Computed values

W3Ni4Pt2 (P21/m); r²SCAN; total spin moment per formula unit 0.00 μB
Na2O12P4Pb (Cmme, no. 67); r²SCAN; total spin moment per formula unit 0.00 μB
As4Cd4Sn (P-43m, no. 215); r2SCAN+rVV10; total spin moment per formula unit 0.00 μB
F3O2Re (Cmce, no. 64); r2SCAN+rVV10; total spin moment per formula unit 0.00 μB
DyNaS2 (R-3m, no. 166); r2SCAN+rVV10 (remark: 4f moments left out); total spin moment per formula unit 0.00 μB
C2FeRuY2 (P42/mcm, no. 132); PBEsol; total spin moment per formula unit 0.00 μB
O6SbTiY (P-31c, no. 163); r²SCAN; total spin moment per formula unit 0.00 μB
NiTa2Cl12 (P-1); LDA (remark: another spin order may be lower); total spin moment per formula unit 2.00 μB
BBiO3 (P6322, no. 182); r2SCAN+rVV10; total spin moment per formula unit 0.00 μB
Cs2LiTiCl6 (P-3m1); PBEsol0 (remark: another spin order may be lower); total spin moment per formula unit 1.0 μB
BiCaK (P4/nmm, no. 129); r2SCAN+rVV10; total spin moment per formula unit 0.00 μB
Br5Sn2Tl (I4/mcm, no. 140); r2SCAN+rVV10; total spin moment per formula unit 0.00 μB
FePdSb6 (C2/m, no. 12); r2SCAN+rVV10; total spin moment per formula unit 0.00 μB
Br2Cl4Rb2Ru (I4/mmm, no. 139); HSE06 (remark: other calculations of this phase find no net moment); total spin moment per formula unit 2.00 μB
O8Te3 (C2, no. 5); HSE06; total spin moment per formula unit 0.00 μB
O4PaY (I41/amd, no. 141); r2SCAN+rVV10; total spin moment per formula unit 0.00 μB